Task: estimate the r²SCAN result for Ce5Mg41 (I4/m).
Answer: maximum ρλ over the transport axes 47.5 ×10⁻¹⁶ Ω m² and current spin polarization -6 %

Q: What does r²SCAN give for Mg16Al12Ge (R3m)?
A: The maximum ρλ over the transport axes is 23.5 ×10⁻¹⁶ Ω m².

Q: What does r²SCAN give for Y3Ag2Ge4 (C2/m)?
A: The maximum ρλ over the transport axes is 42.2 ×10⁻¹⁶ Ω m².

Q: What does r²SCAN give for Y2Pd6Ge (P-3m1)?
A: The maximum ρλ over the transport axes is 31.8 ×10⁻¹⁶ Ω m².

Q: What does r²SCAN give for CuAg2Al6 (Immm)?
A: The maximum ρλ over the transport axes is 15.3 ×10⁻¹⁶ Ω m².

Q: What does r²SCAN give for Sc2Pd5Au5 (C2/m)?
A: The maximum ρλ over the transport axes is 25.9 ×10⁻¹⁶ Ω m².

Task: estimate the r²SCAN result for Ti2CrRu (P4/mmm).
Answer: maximum ρλ over the transport axes 9.84 ×10⁻¹⁶ Ω m² and current spin polarization -30 %

Q: What does r²SCAN give for BaRhIn (C2/m)?
A: The maximum ρλ over the transport axes is 53.1 ×10⁻¹⁶ Ω m².

Q: What does r2SCAN+rVV10 give for In2Bi (Fmmm)?
A: The maximum ρλ over the transport axes is 13.5 ×10⁻¹⁶ Ω m².

Task: estimate the r²SCAN result for La2Pd3Ga5 (Ibam).
Answer: maximum ρλ over the transport axes 29.4 ×10⁻¹⁶ Ω m²

Q: What does r²SCAN give for Sc5PdAl4 (P4/mmm)?
A: The maximum ρλ over the transport axes is 38.3 ×10⁻¹⁶ Ω m².

Task: estimate the r²SCAN result for Sc6Ru5In (Immm).
Answer: maximum ρλ over the transport axes 19.9 ×10⁻¹⁶ Ω m²

Task: estimate the r²SCAN result for ErCr4Al8 (I4/mmm).
Answer: maximum ρλ over the transport axes 62.4 ×10⁻¹⁶ Ω m²

Task: estimate the r²SCAN result for TaMo6 (I4/mmm).
Answer: maximum ρλ over the transport axes 10.7 ×10⁻¹⁶ Ω m²

Q: What does r²SCAN give for Ag2In8Sn3 (C2/m)?
A: The maximum ρλ over the transport axes is 21.8 ×10⁻¹⁶ Ω m².

Q: What does r²SCAN give for Sr2PdPtSn4 (Amm2)?
A: The maximum ρλ over the transport axes is 23.8 ×10⁻¹⁶ Ω m².

Task: estimate the r²SCAN result for BaCaAu2Sn2 (P-3m1).
Answer: maximum ρλ over the transport axes 33.1 ×10⁻¹⁶ Ω m²

Q: What does r²SCAN give for Ca2Cu5Au12 (R-3m)?
A: The maximum ρλ over the transport axes is 18.9 ×10⁻¹⁶ Ω m².

Task: estimate the r²SCAN result for Ni14PdCu (Amm2).
Answer: maximum ρλ over the transport axes 8.72 ×10⁻¹⁶ Ω m² and current spin polarization 63 %

Q: What does r²SCAN give for Sc2Rh5ZnB2 (P4/mbm)?
A: The maximum ρλ over the transport axes is 25.2 ×10⁻¹⁶ Ω m².

Q: What does r²SCAN give for CaRhAs2 (P4/nmm)?
A: The maximum ρλ over the transport axes is 112 ×10⁻¹⁶ Ω m².

Q: What does r²SCAN give for CaAuIn (Pnma)?
A: The maximum ρλ over the transport axes is 31.8 ×10⁻¹⁶ Ω m².

Task: estimate the r²SCAN result for Sc6SnSe3S2 (C2/m).
Answer: maximum ρλ over the transport axes 48.2 ×10⁻¹⁶ Ω m²

Task: estimate the r²SCAN result for Zr2Cr3Ru (Cmcm).
Answer: maximum ρλ over the transport axes 24.4 ×10⁻¹⁶ Ω m² and current spin polarization -21 %